r²SCAN predicts that Ba3Zn2In3 in Cmcm has a Ba 5p PDOS per atom integrated over occupied states of 6.0, a band center ε_5p − E$_{F}$ of occupied Ba states of -14.14 eV, a Zn 3d PDOS per atom integrated over occupied states of 10, a band center ε_3d − E$_{F}$ of occupied Zn states of -7.27 eV, an In 5s PDOS per atom integrated over occupied states of 1.6 and a band center ε_5s − E$_{F}$ of occupied In states of -5.09 eV. r2SCAN+rVV10 predicts that TaFeSe$_{4}$ in Pmn2$_{1}$ has a d$_{NN}$(Fe–Se) of 2.42 Å and a d$_{NN}$(Ta–Se) of 2.46 Å. r2SCAN+rVV10 with HSE06 band edges gives a LiF(100) (Fm-3m)/BaO(100) (Fm-3m) stack a valence band discontinuity ΔE$_{v}$ (positive if higher in the film) of -4.24 eV and a conduction band discontinuity ΔE$_{c}$ (positive if higher in the film) of 4.38 eV. r2SCAN+rVV10 with HSE06 band edges predicts that S on N's site in ThNI in P4/nmm (in the growth that favours it most) (remark: further charges may be stable) has a formation energy at the VBM for charge state +1 of -0.94 eV and a formation energy at the VBM for charge state 0 of 2.73 eV. GGA-PBEsol predicts that InGa$_{4}$As$_{4}$Bi in Imm2 has a heat of formation of -0.2 eV atom⁻¹. r²SCAN gives SnZn$_{2}$Rh$_{4}$Fe in P4/mmm a N(E$_{F}$) with SOC of 0.19 per eV per atom. r²SCAN gives ScMgCuTl$_{2}$Te$_{4}$ in R3m an average volume per atom of 31 Å³ per atom. r²SCAN predicts that In$_{5}$FeLa in P4/mmm has an electric field gradient V$_{zz}$ at La of 0.44 ×10²¹ V/m², a quadrupole asymmetry parameter for lanthanum of 0.00, a size of the La NMR quadrupolar coupling C$_{Q}$ of 2.19 MHz and a highest La NQR frequency of 0.469 MHz.